First-principles data

F7 Li2 Tc1 (C2/c, No. 15) by r2SCAN → separation of the two highest valence bands in the VBM spin channel 0.00 eV
Rb3CuHg2F9 (C2/m) by r2SCAN → separation of the two highest valence bands in the VBM spin channel 0.53 eV
Cu1 F6 K1 Ni1 (Ima2, No. 46) by r²SCAN+U → separation of the two highest valence bands in the VBM spin channel 0.16 eV
Ba2 Cr1 O4 (P2$_{1}$/c, No. 14) by r²SCAN+U → separation of the two highest valence bands in the VBM spin channel 0.00 eV
Rb2(PF6)F2 (C2/m) by r2SCAN → separation of the two highest valence bands in the VBM spin channel 0.23 eV, absolute VBM↑–VBM↓ separation 0.48 eV
Cr2 Mn1 O24 P6 Ti3 (P1, No. 1) by r²SCAN+U → separation of the two highest valence bands in the VBM spin channel 0.41 eV
Cl4 Fr2 Ni1 (I4/mmm, No. 139) by r²SCAN+U+rVV10 → separation of the two highest valence bands in the VBM spin channel 0.00 eV
Bi1 Ca1 Co1 O5 (P2$_{1}$/c, No. 14) by r²SCAN+U → separation of the two highest valence bands in the VBM spin channel 0.16 eV
F6 Tc1 Zn1 (P-31c, No. 163) by r2SCAN → separation of the two highest valence bands in the VBM spin channel 0.00 eV
Cu1 Fe1 La1 O6 Zn1 (Pc, No. 7) by r²SCAN+U → separation of the two highest valence bands in the VBM spin channel 0.00 eV
Co1 Cu2 Se4 Sn1 (I-4, No. 82) by r2SCAN → separation of the two highest valence bands in the VBM spin channel 0.20 eV
Mn1 O8 Sr6 (Fm-3m, No. 225) by r²SCAN+U → separation of the two highest valence bands in the VBM spin channel 0.00 eV
Ca1 H1 Mn1 P1 (P4/nmm, No. 129) by r2SCAN → separation of the two highest valence bands in the VBM spin channel 0.00 eV
Be2 Cr1 F8 K1 (R-3, No. 148) by r²SCAN+U → separation of the two highest valence bands in the VBM spin channel 0.07 eV, absolute VBM↑–VBM↓ separation 1.12 eV
Na2PaBr6 (P42/mnm) by r²SCAN+rVV10 → separation of the two highest valence bands in the VBM spin channel 0.00 eV, absolute VBM↑–VBM↓ separation 2.02 eV
Ba2YV2F11 (P32) by r²SCAN+U → separation of the two highest valence bands in the VBM spin channel 0.02 eV, absolute VBM↑–VBM↓ separation 0.00 eV
CsK2MnBr5 (I4/mcm) by r²SCAN+U+rVV10 → separation of the two highest valence bands in the VBM spin channel 0.05 eV
NaCe5Te8 (I-4) by r²SCAN+rVV10 → separation of the two highest valence bands in the VBM spin channel 0.00 eV, absolute VBM↑–VBM↓ separation 0.03 eV
Cl4 Co1 Tl1 (P-1, No. 2) by r²SCAN+U+rVV10 → separation of the two highest valence bands in the VBM spin channel 0.00 eV
Al1 Ga1 Ni1 O4 (Imma, No. 74) by r²SCAN+U → separation of the two highest valence bands in the VBM spin channel 0.13 eV
Mn1 Pb5 S6 (C2/m, No. 12) by r²SCAN+rVV10 → separation of the two highest valence bands in the VBM spin channel 0.00 eV
Sr2Mn(OH)6 (P21/c) by r²SCAN+U → separation of the two highest valence bands in the VBM spin channel 0.56 eV
KCmTe$_{2}$ (R-3m, No. 166) by r²SCAN+rVV10 → separation of the two highest valence bands in the VBM spin channel 0.00 eV
At1 Gd1 O1 (P4/nmm, No. 129) by r²SCAN+rVV10 → separation of the two highest valence bands in the VBM spin channel 0.06 eV
ordered Sr$_{2}$CuW$_{0.2}$Mo$_{0.8}$O$_{6}$ (C2/m, No. 12) by r2SCAN → separation of the two highest valence bands in the VBM spin channel 0.00 eV
Nd3 O12 Ti4 (Pnma, No. 62) by r²SCAN+U → separation of the two highest valence bands in the VBM spin channel 0.00 eV